DFT results

Ti3S4Te2 (space group P-3m1), biaxial ε∥ = -0.75%, (0001) plane
functional: r2SCAN+D3(BJ)
εzz (z normal to the (0001) plane): 0.413 %

hexagonal Mn5Ge3 (space group P6_3/mcm), biaxial ε∥ = +1.2%, (0001) plane
functional: DFT (PBEsol)
εzz (z normal to the (0001) plane): -0.374 %

Ga3AlAs3Sb (space group R3m), biaxial ε∥ = -1.2%, (0001) plane
functional: HSE06 hybrid DFT
εzz (z normal to the (0001) plane): 0.569 %

In2Al4P3As3 (space group P3m1), biaxial ε∥ = -2%, (0001) plane
functional: HSE06 hybrid DFT
εzz (z normal to the (0001) plane): 1.085 %

InAlWO6 (space group P-31c), +3% biaxial strain in the (0001) plane
functional: r2SCAN meta-GGA
εzz (z normal to the (0001) plane): -2.808 %

TiWAl10 (space group P312), biaxial ε∥ = +1%, (0001) plane
functional: DFT (PBEsol)
εzz (z normal to the (0001) plane): -0.544 %